Formula, System, Theory, Binding energy (positive if they attract) (B_Si(0) + Ti_Hf(0) → B_Si–Ti_Hf(0)) [eV], Binding energy (positive if they attract) (B_Si(-1) + Ti_Hf(0) → B_Si–Ti_Hf(-1)) [eV], Binding energy (positive if they attract) (B_Si(-1) + Ti_Hf(-1) → B_Si–Ti_Hf(-2)) [eV], Binding energy (positive if they attract) (B_Si(-1) + Ti_Hf(-2) → B_Si–Ti_Hf(-3)) [eV]
zircon-type HfSiO4, B-Ti pair (BSi–TiHf), PBE0, 0.23, 0.21, -0.33, -0.43